We ran r2SCAN on In2MgSrO5 in Cmcm, no. 63 and found that its magnetic moment per atom is 0.0 Bohr magnetons per atom.
We ran r2SCAN on Zn4TiSc5 in P4/mmm, no. 123 and found that its magnetic moment per atom is 0.0 Bohr magnetons per atom.
We ran PBEsol on NiCeO3 in R-3c, no. 167 and found that its magnetic moment per atom is 0.1 Bohr magnetons per atom.
When FeCaGe in P4/nmm, no. 129 is calculated with r2SCAN, the magnetic moment per atom is 0.0 Bohr magnetons per atom.
We ran r2SCAN on Fe4Ti4Si7 in I4/mmm, no. 139 and found that its magnetic moment per atom is 0.0 Bohr magnetons per atom.
When CrTlIO6 in C2, no. 5 (++− spin pattern) is calculated with MGGAC, the magnetic moment per atom is 0.1 Bohr magnetons per atom.
We ran r2SCAN+U on W2VTlO8 in P-3m1, no. 164 and found that its magnetic moment per atom is 0.0 Bohr magnetons per atom.
We ran optB88-vdW on the (11-20) surface of CoPt3 in R-3m (5.4 Å film) and found that its magnetic moment per atom is 0.7 Bohr magnetons per atom.